1. GaIr2SiSr in P4/nmm, #129: r²SCAN unit cell volume 180.6 Å³, number of atoms in the cell 10
2. Y2NiAg in P4/mmm: r²SCAN unit cell volume (Z = 1) 85.72 Å³
3. La2FeZrS6 in Fm-3m: GGA-PBEsol unit cell volume 792.7 Å³, number of formula units Z 4
4. Cs2SrMnI6 in Fm-3m: GGA-PBEsol unit cell volume (Z = 4) 1730 Å³
5. AlGaS5 in I-4, #82: r²SCAN unit cell volume (14 atoms) 296.8 Å³
6. CSi in Cm, #8: GGA-PBE unit cell volume (20 atoms) 216.3 Å³
7. In2O3S3Si2 in P1, #1: r²SCAN unit cell volume (Z = 1) 172.2 Å³, volume per atom 17.22 Å³
8. In2NTi2 in R-3m, #166: r²SCAN unit cell volume (hexagonal axes) 247.2 Å³, number of atoms in the cell 15
9. ZrSnO4 in I41md: r²SCAN unit cell volume (Z = 4) 301.4 Å³, volume per atom 12.56 Å³
10. C8H4N2 in P21/c, #14: rVV10 unit cell volume (28 atoms) 306.3 Å³
11. GeMgO3 in C2/m, #12: GGA-PBEsol unit cell volume (20 atoms) 203.9 Å³
12. Sr2SiTe2Se2 in P21/m: r²SCAN unit cell volume (Z = 2) 433.4 Å³
13. Rb2HgTcCl6 in C2/m: r2SCAN+rVV10 unit cell volume (20 atoms) 721.8 Å³
14. GeNaSb in P63mc, #186: PET-OMat-S (machine-learned potential) unit cell volume 171.4 Å³, number of formula units Z 2
15. MoN4Ti3 in Pmmm, #47: GFN1-xTB (tight binding) unit cell volume 73.16 Å³, number of atoms in the cell 8
16. ordered Ga0.5Al0.5Sb0.25As0.75 in R3m, #160: PET-OMat-S (machine-learned potential) unit cell volume (hexagonal axes) 603.1 Å³, number of atoms in the cell 24, volume per atom 25.13 Å³
17. HfIrSi in Pnma: r²SCAN unit cell volume 188.3 Å³, number of atoms in the cell 12
18. Mo2Nb in P-3m1, #164: PET-MAD-S 1.6 (machine-learned potential) unit cell volume 49.39 Å³, number of atoms in the cell 3
19. MoN3Sc in Ama2, #40: r²SCAN unit cell volume (20 atoms) 261.7 Å³
20. MgMo3N6V in P-6c2, #188: GGA-PBEsol unit cell volume 216.7 Å³, number of formula units Z 2
21. BeS2Se2Zn3 in Pm, #6: r²SCAN unit cell volume (Z = 1) 158.0 Å³, volume per atom 19.75 Å³
22. wurtzite BeTe in P63mc, #186: PBE+D3(BJ) unit cell volume 87.11 Å³, number of atoms in the cell 4
23. C2MoSi in P3m1, #156: GGA-PBEsol unit cell volume (12 atoms) 137.0 Å³
24. Al3GaN4 in Pm, #6: PET-MAD-S 1.6+D3(BJ) (machine-learned potential) unit cell volume 84.46 Å³, number of formula units Z 1
25. CrTiV2 in Immm, #71: MACE-MPA-0 (machine-learned potential) unit cell volume 109.6 Å³, number of formula units Z 2
26. AuSe2Y in C2/m, #12: PET-OMAD-S (machine-learned potential) unit cell volume (Z = 2) 234.4 Å³
27. CuTi4 in I4/m, #87: r2SCAN+rVV10 unit cell volume 158.5 Å³, number of formula units Z 2, volume per atom 15.85 Å³
28. Pd3Se4 in R-3m, #166: r2SCAN+rVV10 unit cell volume (hexagonal axes) 409.1 Å³, number of atoms in the cell 21
29. Al3Ni in Pmmm, #47: PET-OMat-S (machine-learned potential) unit cell volume 56.31 Å³, number of formula units Z 1
30. ordered LaGa0.5In0.5O3 in R-3, #148: GGA-PBE unit cell volume (hexagonal axes) 399.0 Å³, number of atoms in the cell 30
31. Mo2RuTi2 in I4/mmm, #139: r²SCAN unit cell volume (10 atoms) 151.7 Å³, volume per atom 15.17 Å³
32. Ir3Pt9Al4 in Amm2: SevenNet-l3i5 (machine-learned potential) unit cell volume (Z = 2) 476.2 Å³, volume per atom 14.88 Å³